Computed values

formula, symmetry, functional, result
Ag-Au-Sn compound Ag₂AuSn, P3m1, RPBE, conventional cell volume (Z = 1) 83.82 Å³
CoS, F-43m, HSE06 hybrid DFT, volume of the unit cell (8 atoms) 117.4 Å³
ordered K₀.₅Li₀.₅BiO₃, R3, DFT (PBE), "cell volume (hexagonal axes, 30 atoms) 445.3 Å³"
Ti4C3O, R-3m, BEEF-vdW, unit cell volume (hexagonal axes) 245.8 Å³; number of formula units Z 3
NaAgF2, C2/m, SevenNet-l3i5 (machine-learned potential), unit cell volume (Z = 2) 129.9 Å³
ordered Cd₀.₂Hg₀.₈S₀.₂Se₀.₈, Imm2, r2SCAN meta-GGA, unit-cell volume 573.9 Å³; number of atoms in the cell 20
Ru2Si, Pnma, r²SCAN+D3(BJ), cell volume (Z = 4) 153.9 Å³
B1 RbI, -, MS2, cell volume (8 atoms) 401.4 Å³; volume per atom 50.18 Å³
barium strontium zirconium sulfide BaSrZrS₄, P2₁/m, r2SCAN meta-GGA, volume of the conventional unit cell 414.1 Å³; number of formula units Z 2
RuNiSi4, P4/mmm, DFT (PBE), cell volume V (6 atoms) 85.99 Å³
Ba-Al-Zn compound BaAl₂Zn₂, I4/mmm, HSE06 hybrid DFT, unit-cell volume (Z = 2) 226.4 Å³
copper silver rhodium iodide CuAgRhI₆, R3, r²SCAN+D3(BJ), unit cell volume (hexagonal axes) 829.7 Å³; number of formula units Z 3